Crystal  Symmetry  Functional  Remark  Result
Y6Cu2AlIn3  I4mm  GGA-PBEsol  -  unit cell volume 558.9 Å³; number of formula units Z 2; volume per atom 23.29 Å³
MgSiCSe  R3m  LDA  -  unit cell volume (hexagonal axes, 12 atoms) 218.1 Å³
CrIr3  Pm-3m  GGA-PBE  -  conventional cell volume 55.54 Å³; number of formula units Z 1
CuAu-ordered copper indium sulfide  -  r²SCAN+D3(BJ)  -  volume of the conventional unit cell (Z = 1) 83.79 Å³
orthorhombic CuBiBaS₃  Cmcm  MACE-MPA-0 (machine-learned potential)  -  cell volume 601.7 Å³; number of formula units Z 4
orthorhombic In₂Cs₃Sb₃  Cmcm  r²SCAN+rVV10  -  unit cell volume 1255 Å³; number of atoms in the cell 32; volume per atom 39.21 Å³
Cu2HgSnS2TeSe  Cm  HISS  -  volume of the conventional unit cell 386.7 Å³; number of atoms in the cell 16; volume per atom 24.17 Å³
In2AlAs3  C2221  GGA-PBEsol  -  cell volume 628.9 Å³; number of atoms in the cell 24
HgZnSe2  P3m1  LDA  -  cell volume V 99.35 Å³; number of formula units Z 1
KC4O3SF9  P-1  r²SCAN+rVV10  -  volume of the unit cell (Z = 2) 447.1 Å³
cubic TaAu₃S₄  P4̄3m  GGA-PBEsol  -  unit-cell volume 201.5 Å³; number of formula units Z 1
tetragonal Ni₁₄WNb  P4/mmm  r²SCAN  -  cell volume (16 atoms) 178.7 Å³
cubic chromium mononitride  -  GGA-PBE  not the ground state; doubtful  unit cell volume 73.06 Å³; number of atoms in the cell 8; volume per atom 9.133 Å³
BaSrZn3  Cmcm  r²SCAN+rVV10  -  conventional cell volume (Z = 4) 584.0 Å³; volume per atom 29.20 Å³
monoclinic TiGeMoO₆  Pc  HSE06  -  conventional cell volume 367.6 Å³; number of formula units Z 4; volume per atom 10.21 Å³
monoclinic As₂O₂Cl₆  C2/m  r²SCAN+D4  -  unit cell volume (20 atoms) 524.4 Å³; volume per atom 26.22 Å³
trigonal AlGa₂BSb₄  P3m1  MACE-MPA-0 (machine-learned potential)  -  volume of the unit cell 214.4 Å³; number of atoms in the cell 8
cubic perovskite potassium calcium chloride  -  optB88-vdW  -  volume of the unit cell (Z = 1) 152.4 Å³
tetragonal ZrHfN₂  P4/mmm  r²SCAN  -  unit-cell volume 47.28 Å³; number of formula units Z 1; volume per atom 11.82 Å³
orthorhombic germanium(II) oxide  Pnma  vdW-DF3-opt2  -  conventional cell volume 128.1 Å³; number of atoms in the cell 8
orthorhombic Ni₂CoTa  Amm2  r²SCAN  -  unit cell volume 189.7 Å³; number of formula units Z 4
orthorhombic AgLaCaSi₃  Fmmm  r²SCAN  -  volume of the conventional unit cell (48 atoms) 1060 Å³
Na2RuCl6  P21/c  r²SCAN  -  cell volume 423.7 Å³; number of atoms in the cell 18
C14H9BrN2  P21  r²SCAN+rVV10  -  conventional cell volume 537.7 Å³; number of atoms in the cell 52